Computed values

| Formula | Symmetry | Functional | Result | experiment |
|---|---|---|---|---|
| Y<sub>3</sub>Pd<sub>2</sub>Ge<sub>4</sub> | C2/m | r²SCAN | energy above the convex hull 20 meV per atom; atomization energy per atom 4.94 eV/atom; N(E<sub>F</sub>) 0.44 per eV per atom; γ<sub>bare</sub> 9.45 mJ/(mol K²); density 6.88 g/cm3 | - |
| LaNbAsO | P4/nmm | r²SCAN | energy above the convex hull 2 meV per atom; atomization energy per atom 6.15 eV/atom; N(E<sub>F</sub>) 0.32 per eV per atom; γ<sub>bare</sub> 3.00 mJ/(mol K²); density 6.82 g/cm3 | - |
| V<sub>6</sub>RhGe | Pm-3 | r²SCAN | energy above the convex hull 27 meV per atom; atomization energy per atom 5.02 eV/atom; N(E<sub>F</sub>) 1.10 per eV per atom; γ<sub>bare</sub> 20.80 mJ/(mol K²); density 7.49 g/cm3 | - |
| Cs<sub>2</sub>Mo<sub>15</sub>S<sub>19</sub> | R-3c | r²SCAN | energy above the convex hull 19 meV per atom; atomization energy per atom 4.83 eV/atom; N(E<sub>F</sub>) 0.40 per eV per atom; γ<sub>bare</sub> 33.5 mJ/(mol K²); density 5.12 g/cm3 | - |
| LaPd2Sn | P63/mmc | r²SCAN | energy above the convex hull 28 meV per atom; atomization energy per atom 4.72 eV/atom; N(E<sub>F</sub>) 0.60 per eV per atom; γ<sub>bare</sub> 5.64 mJ/(mol K²); density 8.78 g/cm3; ΔH<sub>f</sub> (incl. SOC) -0.869 eV/atom | - |
| Sr<sub>2</sub>AgAu<sub>4</sub>Zn<sub>3</sub> | P-4m2 | r²SCAN | energy above the convex hull 32 meV per atom; atomization energy per atom 2.96 eV/atom; N(E<sub>F</sub>) 0.43 per eV per atom; γ<sub>bare</sub> 10.0 mJ/(mol K²); density 9.68 g/cm3; ΔH<sub>f</sub> (incl. SOC) -0.512 eV/atom | - |
| SrY<sub>2</sub>Ga<sub>2</sub> | P4/mbm | r²SCAN | energy above the convex hull 172 meV per atom; atomization energy per atom 3.58 eV/atom; N(E<sub>F</sub>) 0.55 per eV per atom; γ<sub>bare</sub> 6.50 mJ/(mol K²); density 4.95 g/cm3 | - |
| Y<sub>8</sub>PdCu<sub>2</sub> | C2/m | r²SCAN | energy above the convex hull 48 meV per atom; atomization energy per atom 4.29 eV/atom; N(E<sub>F</sub>) 0.84 per eV per atom; γ<sub>bare</sub> 21.8 mJ/(mol K²); density 5.43 g/cm3 | - |
| SnSb<sub>7</sub> | Pm | r2SCAN+rVV10 | energy above the convex hull 7 meV per atom; atomization energy per atom 2.88 eV/atom; N(E<sub>F</sub>) 0.26 per eV per atom; γ<sub>bare</sub> 4.80 mJ/(mol K²); density 6.62 g/cm3; ΔH<sub>f</sub> (incl. SOC) 0.005 eV/atom | - |
| Zr<sub>4</sub>InSnN<sub>2</sub> | P-6m2 | r²SCAN | energy above the convex hull 43 meV per atom; atomization energy per atom 5.97 eV/atom; N(E<sub>F</sub>) 0.43 per eV per atom; γ<sub>bare</sub> 8.08 mJ/(mol K²); density 7.48 g/cm3; ΔH<sub>f</sub> (incl. SOC) -1.220 eV/atom | - |
| InZr5S8 | C2/m | r²SCAN | energy above the convex hull 59 meV per atom; atomization energy per atom 5.56 eV/atom; N(E<sub>F</sub>) 0.54 per eV per atom; γ<sub>bare</sub> 17.9 mJ/(mol K²); density 4.44 g/cm3 | - |
| Mg<sub>8</sub>InBi<sub>6</sub> | R-3 | r2SCAN+rVV10 | energy above the convex hull 30 meV per atom; atomization energy per atom 2.41 eV/atom; N(E<sub>F</sub>) 0.28 per eV per atom; γ<sub>bare</sub> 9.8 mJ/(mol K²); density 6.13 g/cm3; ΔH<sub>f</sub> (incl. SOC) -0.235 eV/atom | - |
| LaMgZn<sub>11</sub> | C2/m | r²SCAN | energy above the convex hull 69 meV per atom; atomization energy per atom 1.87 eV/atom; N(E<sub>F</sub>) 0.21 per eV per atom; γ<sub>bare</sub> 6.4 mJ/(mol K²); density 6.92 g/cm3 | - |
| Pt<sub>7</sub>InAs<sub>2</sub> | I4/mmm | r²SCAN | energy above the convex hull 57 meV per atom; atomization energy per atom 5.11 eV/atom; N(E<sub>F</sub>) 0.28 per eV per atom; γ<sub>bare</sub> 6.6 mJ/(mol K²); density 16.25 g/cm3; ΔH<sub>f</sub> (incl. SOC) -0.272 eV/atom | - |
| ZrTa<sub>2</sub>B<sub>4</sub> | Immm | r²SCAN | energy above the convex hull 28 meV per atom; atomization energy per atom 7.56 eV/atom; N(E<sub>F</sub>) 0.14 per eV per atom; γ<sub>bare</sub> 2.31 mJ/(mol K²); density 10.91 g/cm3; ΔH<sub>f</sub> (incl. SOC) -0.936 eV/atom | - |
| ErCo2Ge2 | I4/mmm, tetragonal | r²SCAN | energy above the convex hull 0.0 meV per atom; N(E<sub>F</sub>) 0.47 per eV per atom; γ<sub>bare</sub> 5.60 mJ/(mol K²); density 9.24 g/cm3; net moment of the non-4f electrons 0.00 μB per formula unit | - |
| KEu2Br6 | P-31m | r2SCAN+rVV10 | energy above the convex hull 0.0 meV per atom; atomization energy per atom 3.73 eV/atom; N(E<sub>F</sub>) 1.00 per eV per atom; γ<sub>bare</sub> 21.24 mJ/(mol K²); density 4.10 g/cm3 | - |
| Mg3Ni4P4 | Immm | r²SCAN | energy above the convex hull 48 meV per atom; atomization energy per atom 4.00 eV/atom; N(E<sub>F</sub>) 0.40 per eV per atom; γ<sub>bare</sub> 10.2 mJ/(mol K²); density 4.95 g/cm3 | - |
| MgPtAuIn | F-43m | r²SCAN | energy above the convex hull 75 meV per atom; atomization energy per atom 3.86 eV/atom; N(E<sub>F</sub>) 0.28 per eV per atom; γ<sub>bare</sub> 2.60 mJ/(mol K²); density 12.57 g/cm3; ΔH<sub>f</sub> (incl. SOC) -0.537 eV/atom | - |
| Zr<sub>2</sub>AuAl | Pmmm | r²SCAN | energy above the convex hull 69 meV per atom; atomization energy per atom 5.12 eV/atom; N(E<sub>F</sub>) 0.70 per eV per atom; γ<sub>bare</sub> 6.56 mJ/(mol K²); density 8.74 g/cm3; ΔH<sub>f</sub> (incl. SOC) -0.541 eV/atom | - |
| Pd9In2Bi | P4/mmm | r²SCAN | energy above the convex hull 13 meV per atom; atomization energy per atom 4.08 eV/atom; N(E<sub>F</sub>) 0.56 per eV per atom; γ<sub>bare</sub> 15.7 mJ/(mol K²); density 11.8 g/cm3; ΔH<sub>f</sub> (incl. SOC) -0.393 eV/atom | - |
| alpha-Co<sub>2</sub>Si | - | r²SCAN | energy above the convex hull 4 meV per atom; atomization energy per atom 5.02 eV/atom; N(E<sub>F</sub>) 0.47 per eV per atom; γ<sub>bare</sub> 3.33 mJ/(mol K²); density 7.74 g/cm3 | density = 7.42 g/cm³ (α (orthorhombic)) |
| MgB | R-3m | r²SCAN | energy above the convex hull 11 meV per atom; atomization energy per atom 4.08 eV/atom; N(E<sub>F</sub>) 0.22 per eV per atom; γ<sub>bare</sub> 1.06 mJ/(mol K²); density 2.31 g/cm3 | - |
| Ta<sub>2</sub>Au | P4<sub>2</sub>/mnm | r²SCAN | energy above the convex hull 71 meV per atom; atomization energy per atom 6.52 eV/atom; N(E<sub>F</sub>) 0.79 per eV per atom; γ<sub>bare</sub> 5.58 mJ/(mol K²); density 17.64 g/cm3; ΔH<sub>f</sub> (incl. SOC) -0.116 eV/atom | - |
| Li4Gd3Si4 | Immm | r²SCAN | energy above the convex hull 6 meV per atom; atomization energy per atom 3.94 eV/atom; N(E<sub>F</sub>) 0.20 per eV per atom; γ<sub>bare</sub> 5.2 mJ/(mol K²); density 4.93 g/cm3 | - |
| LaIr<sub>2</sub>P | Cmcm | r²SCAN | energy above the convex hull 28 meV per atom; atomization energy per atom 6.46 eV/atom; N(E<sub>F</sub>) 0.32 per eV per atom; γ<sub>bare</sub> 3.00 mJ/(mol K²); density 12.5 g/cm3; ΔH<sub>f</sub> (incl. SOC) -1.045 eV/atom | - |
| Eu2Tc2O7 | Fd-3m | r²SCAN | energy above the convex hull 0.0 meV per atom; atomization energy per atom 5.80 eV/atom; N(E<sub>F</sub>) 0.79 per eV per atom; γ<sub>bare</sub> 20.6 mJ/(mol K²); density 7.31 g/cm3 | - |
| Y4AuTe | Pnma, orthorhombic | r²SCAN | energy above the convex hull 44 meV per atom; atomization energy per atom 4.54 eV/atom; N(E<sub>F</sub>) 0.68 per eV per atom; γ<sub>bare</sub> 9.66 mJ/(mol K²); density 6.83 g/cm3; ΔH<sub>f</sub> (incl. SOC) -0.858 eV/atom | - |
| Cu<sub>7</sub>AgAu<sub>4</sub> | C2/m | r²SCAN | energy above the convex hull 90 meV per atom; atomization energy per atom 3.61 eV/atom; N(E<sub>F</sub>) 0.26 per eV per atom; γ<sub>bare</sub> 7.3 mJ/(mol K²); density 12.81 g/cm3; ΔH<sub>f</sub> (incl. SOC) 0.034 eV/atom | - |
| Y<sub>4</sub>Ni<sub>3</sub>Al<sub>16</sub> | P4/mmm | r²SCAN | energy above the convex hull 35 meV per atom; atomization energy per atom 4.33 eV/atom; N(E<sub>F</sub>) 0.23 per eV per atom; γ<sub>bare</sub> 12.4 mJ/(mol K²); density 3.98 g/cm3 | - |
| Mg<sub>5</sub>Rh<sub>4</sub>Ir | P4/mmm | r²SCAN | energy above the convex hull 20 meV per atom; atomization energy per atom 4.18 eV/atom; N(E<sub>F</sub>) 0.52 per eV per atom; γ<sub>bare</sub> 12.2 mJ/(mol K²); density 8.16 g/cm3; ΔH<sub>f</sub> (incl. SOC) -0.426 eV/atom | - |
| Pd2B | Pnnm | r²SCAN | energy above the convex hull 0.0 meV per atom; atomization energy per atom 5.07 eV/atom; N(E<sub>F</sub>) 0.26 per eV per atom; γ<sub>bare</sub> 1.83 mJ/(mol K²); density 9.76 g/cm3 | density = 9.93 g/cm³ (orthorhombic, theoretical density from lattice) |